We ran r²SCAN+D4 on Cl6Ga3Si in R3 and found that its density is 2.61 g/cm³. When 2H-Te2W in P63/mmc is calculated with r²SCAN+rVV10, the density is 9.458 g/cm³, the mean distance to the nearest neighbour is 2.723 Å, the lattice constant a is 3.539 Å, the lattice constant c is 14.21 Å and the mean distance from the Te site to its 3 nearest neighbours is 2.723 Å. When Te2W (Pmn21) is measured, the density is 9.43 g/cm³. We ran DFT-PBEsol on Al2NiOs in P4/mmm and found that its density of states within about 0.4 eV of the Fermi level is 0.288 states/eV per atom, its shear modulus (Hill average) is 120.8 GPa, its Young's modulus (Hill average) is 304.8 GPa, its highest zone-centre vibration of the computed cell is 417.3 cm⁻¹, its Poisson's ratio (Hill average) is 0.262 and its longitudinal speed of sound in a polycrystal is 6.145 km/s. We ran DFT-r2SCAN on AuLuY in Pnma and found that its density is 10.09 g/cm³, its cohesive energy is 4.68 eV/atom and its states at Fermi level is 0.694 per eV per atom.